Compound & Space group & System & Functional & Result \\
\hline
Na2CsNbO4 & I-42m & -3% biaxial strain in the (001) plane, other dimensions held & PET-OMAD-S (machine-learned potential) & lowest ω$_{opt}$(Γ) (< 0 if imaginary) 88.80 cm-1 \\
Al$_{2}$Co$_{4}$FeMo & R$\bar{3}$m & - & MACE-MPA-0 (machine-learned potential) & lowest ω$_{opt}$(Γ) (< 0 if imaginary) 116.1 cm-1 \\
CaMg$_{2}$Pt$_{3}$ & P4/mmm & fixed CaMg$_{2}$Au$_{3}$ cell & PBEsol & lowest ω$_{opt}$(Γ) (< 0 if imaginary) 53.96 cm-1 \\
scandium vanadate (ScVO$_{4}$) & P2/c & external pressure of 12 GPa & r2SCAN & lowest ω$_{opt}$(Γ) (< 0 if imaginary) 167.7 cm-1; mean electronic dielectric constant ε$_{∞}$ 6.175; isotropically averaged refractive index n(λ → ∞) 2.485 \\
Cd$_{6}$S$_{5}$Te & Cm & - & r2SCAN & lowest ω$_{opt}$(Γ) (< 0 if imaginary) 28.29 cm-1 \\
CaLa2ZrO6 & R3 & - & MACE-MPA-0+D3(BJ) (machine-learned potential) & lowest ω$_{opt}$(Γ) (< 0 if imaginary) 111.7 cm-1 \\
IST (In$_{3}$SbTe$_{2}$) & Immm & - & HSE06 & lowest ω$_{opt}$(Γ) (< 0 if imaginary) 46.06 cm-1 \\
Cd$_{3}$HgSeTe$_{3}$ & Cm & - & Stillinger-Weber (force field) & lowest ω$_{opt}$(Γ) (< 0 if imaginary) 51.57 cm-1 \\